Q: What does Boltzmann equation in r2SCAN give for CuBeGaSe3 [C2221] (temperature: 300)?
A: The average κ_L at 300 K (BTE, r2SCAN) is 10.00 W m⁻¹ K⁻¹, the lowest directional κ_L at 300 K (r2SCAN, phonon BTE) is 9.07 W m⁻¹ K⁻¹, the anisotropy factor κ_lat(max)/κ_lat(min) at T = 300 K from the BTE with the r2SCAN meta-GGA is 1.17, the r2SCAN BTE mode-averaged phonon linewidth normalized by frequency at 300 K is 1.18 % and the off-diagonal fraction κ_OD/κ_L at 300 K (BTE, r2SCAN) is 1.29 %.

Q: What does Boltzmann equation in r2SCAN give for chalcopyrite CuInSe2 [I-42d] (temperature: 300) (remark: without scattering by electrons)?
A: The average κ_L at 300 K (BTE, r2SCAN) is 7.65 W m⁻¹ K⁻¹, the smallest principal value of the lattice thermal conductivity tensor at 300 K calculated with the r²SCAN functional is 7.53 W m⁻¹ K⁻¹ and the anisotropy factor κ_lat(max)/κ_lat(min) at T = 300 K from the BTE with the r2SCAN meta-GGA is 1.05.
When it is measured, the thermal conductivity is 3.7 W/(m K) (298 K).